Q: What does PET-OMat-S (machine-learned potential) give for Mn2CoNi (I-4m2, no. 119)?
A: The volume of the conventional unit cell (8 atoms) is 89.24 Å³.

Q: What does r2SCAN+D3(BJ) give for SnSiGe2S4Se4 (C2/m, no. 12)?
A: The cell volume V is 523.2 Å³ and the number of formula units Z is 2.

Task: estimate the LDA result for VRe (Imma, no. 74).
Answer: unit cell volume 107.0 Å³ and number of formula units Z 4

Task: estimate the r2SCAN+D3(BJ)-ATM result for NaYSSe (R3m, no. 160).
Answer: cell volume (hexagonal axes, 12 atoms) 283.9 Å³ and volume per atom 23.66 Å³

Task: estimate the PBE+D3(BJ) result for Sb8SeS11 (Pm, no. 6).
Answer: cell volume 473.1 Å³ and number of atoms in the cell 20

Task: estimate the r2SCAN+U result for Ni3Fe2TeO9 (P3c1, no. 158).
Answer: cell volume (30 atoms) 311.7 Å³

Q: What does r²SCAN give for Sc3Hf2N (R-3m, no. 166)?
A: The unit cell volume (hexagonal axes, Z = 6) is 700.6 Å³.

Task: estimate the LDA result for MgYInCu (F-43m, no. 216).
Answer: volume of the unit cell (16 atoms) 314.0 Å³

Task: estimate the GGA-PBE result for SnF4 (I4/mmm, no. 139).
Answer: cell volume V (10 atoms) 152.6 Å³

Task: estimate the PET-OMAD-S (machine-learned potential) result for rock-salt YP (Fm-3m, no. 225).
Answer: cell volume V (Z = 4) 175.9 Å³

Q: What does PET-OMat-S (machine-learned potential) give for NiAg6 (R-3m, no. 166)?
A: The unit-cell volume (hexagonal axes) is 353.7 Å³ and the number of formula units Z is 3.

Q: What does r²SCAN give for BaCrRuH6 (Cc, no. 9)?
A: The conventional cell volume is 411.1 Å³, the number of atoms in the cell is 36 and the volume per atom is 11.42 Å³.

Task: estimate the rev-vdW-DF2 result for MnCl2 (C2/m, no. 12).
Answer: volume of the unit cell (Z = 2) 132.8 Å³

Q: What does rMS-RPBEl give for Ta2IrCo5 (Amm2, no. 38)?
A: The unit cell volume is 196.3 Å³ and the number of atoms in the cell is 16.

Task: estimate the optB88-vdW result for Heusler TiNi2In.
Answer: unit-cell volume 228.1 Å³ and number of atoms in the cell 16

Q: What does GGA-PBEsol give for cubic BaSnO3 (Pm-3m, no. 221)?
A: The volume of the unit cell is 70.18 Å³ and the number of formula units Z is 1.

Task: estimate the HSE03 result for RuNi2Cu (P-6m2, no. 187).
Answer: unit cell volume (4 atoms) 46.91 Å³

Task: estimate the SevenNet-l3i5 (machine-learned potential) result for Ca2CuZn6 (P-3m1, no. 164).
Answer: unit cell volume (Z = 1) 167.4 Å³

Q: What does r²SCAN give for TbDyC4 (C2/m, no. 12)?
A: The cell volume is 167.3 Å³ and the number of formula units Z is 2.

Task: estimate the HSE result for Zn2Ge2Sb3As (C2, no. 5).
Answer: unit-cell volume 431.2 Å³ and number of formula units Z 2

Task: estimate the PET-MAD-S 1.6 (machine-learned potential) result for LaIr3Si2 (P6/mmm, no. 191).
Answer: volume of the unit cell (6 atoms) 101.2 Å³

Task: estimate the r²SCAN result for Cs6TeSe5 (P31m, no. 157).
Answer: cell volume V (12 atoms) 560.8 Å³

Q: What does PET-OMAD-S+D3(BJ) (machine-learned potential) give for Cs4MgP2 (R-3m, no. 166)?
A: The unit-cell volume (hexagonal axes) is 861.8 Å³ and the number of formula units Z is 3.

Q: What does r2SCAN+rVV10 give for BaCu2SnSe4 (Ama2)?
A: The cell volume V (Z = 4) is 835.5 Å³.

Q: What does r²SCAN give for Tm2Ni12P7 (P-6, no. 174)?
A: The unit cell volume is 252.6 Å³, the number of formula units Z is 1 and the volume per atom is 12.03 Å³.

Q: What does PBE+D3(BJ) give for GaAl3B4N8 (Pmm2)?
A: The volume of the unit cell (16 atoms) is 171.8 Å³ and the volume per atom is 10.74 Å³.

Q: What does r2SCAN+rVV10 give for CaSc7In8Te16 (C2/m, no. 12)?
A: The volume of the unit cell is 1935 Å³ and the number of atoms in the cell is 64.

Task: estimate the revTPSS result for Ta4Mo3 (I4/mmm, no. 139).
Answer: cell volume 232.6 Å³ and number of atoms in the cell 14

Task: estimate the PET-OMat-S+D3(BJ) (machine-learned potential) result for BiSb3S2Te4 (R3m).
Answer: volume of the unit cell (hexagonal axes) 889.4 Å³, number of formula units Z 3 and volume per atom 29.65 Å³

Task: estimate the r²SCAN result for GdCu3O3 (P2/c, no. 13).
Answer: volume of the conventional unit cell 194.9 Å³ and number of formula units Z 2

Task: estimate the r2SCAN+D3(BJ) result for Hf2TaSn2Se10 (C2/m).
Answer: cell volume V (30 atoms) 765.4 Å³

Task: estimate the r2SCAN+rVV10 result for Ag2CO3 (P21/m).
Answer: unit-cell volume (Z = 2) 145.0 Å³